PET-OMat-S (machine-learned potential) predicts that AlScGe in P-62m, No. 189 has a shear modulus (VRH average) of 42.02 GPa, a Hill Young's modulus E_H of 107.8 GPa, a single-crystal elastic constant C11 of 147.3 GPa, a single-crystal elastic constant C12 of 66.63 GPa, a single-crystal elastic constant C13 of 47.66 GPa and a single-crystal elastic constant C33 of 130.4 GPa.
PET-OMAD-S (machine-learned potential) gives GaIn2YN4 in Pmm2, No. 25 a shear modulus (VRH average) of 45.40 GPa, a Hill Young's modulus E_H of 122.2 GPa, a ν (Hill average) of 0.345, a longitudinal sound velocity v_l (polycrystalline) of 5.577 km/s, a shear sound speed (polycrystalline) of 2.710 km/s and a θ_D^el of 368.3 K.
PET-OMat-S (machine-learned potential) predicts that NiPt3Zr4Ge4 in R3m, No. 160 has a shear modulus (VRH average) of 61.87 GPa, a Hill Young's modulus E_H of 162.1 GPa, a single-crystal elastic constant C11 of 227.3 GPa, a single-crystal elastic constant C12 of 103.5 GPa, a single-crystal elastic constant C13 of 94.15 GPa and a single-crystal elastic constant C33 of 239.1 GPa.
PBEsol predicts that TaNaN2 in I-42d, No. 122 has a shear modulus (VRH average) of 36.16 GPa, a Hill Young's modulus E_H of 92.40 GPa, a single-crystal elastic constant C11 of 120.7 GPa, a single-crystal elastic constant C12 of 33.46 GPa and a single-crystal elastic constant C13 of 55.35 GPa.
PET-OMat-S (machine-learned potential) predicts that NbTa2N3 in P-62c, No. 190 has a shear modulus (VRH average) of 175.1 GPa, a Hill Young's modulus E_H of 440.3 GPa, an ω_max(Γ) of the simulation cell of 663.8 1/cm, an energy of mixing ΔE_mix (reference states: TaN and NbN, both in space group P-62m) of 5.563 meV/atom, a ν (Hill average) of 0.258 and a longitudinal sound velocity v_l (polycrystalline) of 6.737 km/s.
r2SCAN predicts that Sr3Ca3As4P2 in P-62m, No. 189 has a shear modulus (VRH average) of 29.32 GPa, a Hill Young's modulus E_H of 73.14 GPa, a single-crystal elastic constant C11 of 89.15 GPa, a single-crystal elastic constant C12 of 35.14 GPa, a single-crystal elastic constant C13 of 23.36 GPa and a single-crystal elastic constant C33 of 92.05 GPa.
PBEsol gives CuYOTe in P4/nmm, No. 129 a shear modulus (VRH average) of 34.92 GPa, a Hill Young's modulus E_H of 91.95 GPa, a single-crystal elastic constant C11 of 170.3 GPa, a single-crystal elastic constant C12 of 49.66 GPa and a single-crystal elastic constant C13 of 55.54 GPa.
SevenNet-l3i5 (machine-learned potential) gives CoCu3Ni4 in P4/mmm a shear modulus (VRH average) of 66.39 GPa, a Hill Young's modulus E_H of 176.2 GPa, a single-crystal elastic constant C11 of 306.5 GPa, a single-crystal elastic constant C12 of 65.24 GPa, a single-crystal elastic constant C13 of 142.0 GPa and a single-crystal elastic constant C33 of 215.2 GPa.
PET-OMAD-S (machine-learned potential) predicts that Al2Sr in P6/mmm, No. 191 (on the lattice of SrGa2) has a shear modulus (VRH average) of 32.14 GPa, a Hill Young's modulus E_H of 80.54 GPa, a single-crystal elastic constant C11 of 128.9 GPa, a single-crystal elastic constant C12 of 60.26 GPa, a single-crystal elastic constant C13 of 25.44 GPa and a single-crystal elastic constant C33 of 60.40 GPa.
SevenNet-l3i5 (machine-learned potential) predicts that FeMn3Hf2 in R-3m, No. 166 has a shear modulus (VRH average) of 32.23 GPa, a Hill Young's modulus E_H of 90.39 GPa, a single-crystal elastic constant C11 of 188.1 GPa, a single-crystal elastic constant C12 of 113.3 GPa, a single-crystal elastic constant C13 of 143.5 GPa and a single-crystal elastic constant C33 of 242.2 GPa.
PET-MAD-S 1.6 (machine-learned potential) gives AlAg2BaSe4 in I222, No. 23 (remark: doubtful) a shear modulus (VRH average) of 17.83 GPa, a Hill Young's modulus E_H of 47.34 GPa, a ν (Hill average) of 0.327, a longitudinal sound velocity v_l (polycrystalline) of 3.542 km/s, a shear sound speed (polycrystalline) of 1.795 km/s and a θ_D^el of 202.0 K.
MACE-MPA-0 (machine-learned potential) predicts that Cs2RbMnO4 in Imm2 has a shear modulus (VRH average) of 9.09 GPa, a Hill Young's modulus E_H of 23.69 GPa, a ν (Hill average) of 0.303, a longitudinal sound velocity v_l (polycrystalline) of 2.801 km/s, a shear sound speed (polycrystalline) of 1.490 km/s and a θ_D^el of 172.2 K.